First-principles data

Sc4Al3 in P6/mmm was studied in r2SCAN meta-GGA, where its shortest Sc–Sc distance equals 2.65 angstrom, its shortest Al–Al distance equals 2.74 angstrom and its closest Sc–Al contact distance equals 3.04 angstrom.

Eu2H2IBr in P4mm was studied in r2SCAN+rVV10, where its closest Eu–H contact distance equals 2.41 angstrom, its closest Eu–Br contact distance equals 3.12 angstrom and its closest Eu–I contact distance equals 3.34 angstrom.

Within r2SCAN+rVV10, RbZrCl5 in C2/c is found to have a closest Zr–Cl contact distance of 2.41 angstrom and a closest Rb–Cl contact distance of 3.25 angstrom.

Within r2SCAN meta-GGA, LaNbGe3 in P6_3/mmc is found to have a shortest Ge–Ge distance of 2.54 angstrom, a closest Nb–Ge contact distance of 2.66 angstrom and a closest La–Ge contact distance of 3.22 angstrom.

Within r2SCAN meta-GGA, CuPtPSe2 in Cmc2_1 is found to have a closest P–Se contact distance of 2.31 angstrom, a closest Cu–Se contact distance of 2.34 angstrom and a closest Pt–P contact distance of 2.40 angstrom.

Within r2SCAN meta-GGA, Ac2AgOsO8 in P-1 is found to have a closest Os–O contact distance of 1.83 angstrom, a closest Ag–O contact distance of 2.03 angstrom and a closest Ac–O contact distance of 2.48 angstrom.

SrIr2Sn2 in I4/mmm was studied in r2SCAN meta-GGA, where its closest Ir–Sn contact distance equals 2.61 angstrom and its closest Sr–Sn contact distance equals 3.47 angstrom.

Within r2SCAN meta-GGA, TiNi2Rh in P4/mmm is found to have a shortest Ni–Ni distance of 2.56 angstrom and a closest Ti–Rh contact distance of 2.56 angstrom.

K3NaAg2H6 in P-3m1 was studied in r2SCAN meta-GGA, where its closest Ag–H contact distance equals 1.76 angstrom, its closest Na–H contact distance equals 2.38 angstrom and its closest K–H contact distance equals 2.64 angstrom.

Within r2SCAN+rVV10, FrAmTe2 in R-3m is found to have a closest Am–Te contact distance of 3.16 angstrom and a closest Fr–Te contact distance of 3.88 angstrom.

Rb3Sr2US6 in C2/m was studied in r2SCAN+rVV10, where its closest U–S contact distance equals 2.66 angstrom, its closest Sr–S contact distance equals 2.98 angstrom and its closest Rb–S contact distance equals 3.26 angstrom.

rock-salt AgBr in Fm-3m was studied in r2SCAN meta-GGA, where its closest Ag–Br contact distance equals 2.89 angstrom.